[r2SCAN+rVV10] Zr4SnTe5 (C2/m): calculated band gap with spin-orbit coupling = 0.00 eV
[r²SCAN] WRh4Ir2 (C2/m): calculated band gap with spin-orbit coupling = 0.00 eV
[HSE] Rb4ScSbCl12 (P4/mmm): calculated band gap with spin-orbit coupling = 2.16 eV
[HSE] Zr3Pd4Sb4 (Pm): calculated band gap with spin-orbit coupling = 0.00 eV
[r²SCAN] Cu2Au3 (Immm): calculated band gap with spin-orbit coupling = 0.00 eV
[HSE] TiSe0.125O1.875 (Pbca), random mixed crystal: calculated band gap with spin-orbit coupling = 2.14 eV
[r²SCAN] Ca2PdAu (P2_1/m): calculated band gap with spin-orbit coupling = 0.00 eV
[HSE] CuGaSe1.25Te0.75 (I-42d), random mixed crystal: calculated band gap with spin-orbit coupling = 1.14 eV, calculated gap bowing = 0.71 eV
[r²SCAN] TaCuSi (Imma): calculated band gap with spin-orbit coupling = 0.00 eV
[HSE] Ca3PdSb3 (C2/m): calculated band gap with spin-orbit coupling = 0.00 eV
[HSE] AgAuTe2 (C2/m): calculated band gap with spin-orbit coupling = 0.00 eV
[HSE] In0.933B0.067As (F-43m), random alloy: calculated band gap with spin-orbit coupling = 0.38 eV
[r2SCAN+rVV10] HgSn3SbAs (P2_1/m): calculated band gap with spin-orbit coupling = 0.00 eV